Simulation summary

r²SCAN predicts that bismuth arsenate [No. 141] (temperature: 300) has a lattice thermal conductivity κL in the c direction at room temperature from the phonon BTE with the r2SCAN functional of 4.27 W/m·K. r²SCAN gives ThRu2Os2As10P2 [C2/m] (temperature: 300) a lattice thermal conductivity κL in the c direction at room temperature from the phonon BTE with the r2SCAN functional of 5.19 W/m·K.